Computed values

- PtMgP (P-6m2, #187): PBEsol (ρλ)_avg over directions 10.99 10⁻¹⁶ Ω m², in-plane ρ0 × λ (⊥ c) 9.938 10⁻¹⁶ Ω m², (ρλ)_c 13.95 10⁻¹⁶ Ω m², polycrystalline Poisson's ratio ν (Hill average) 0.381, polycrystalline longitudinal sound velocity 4.214 km/s, transverse elastic wave velocity in the polycrystal 1.848 km/s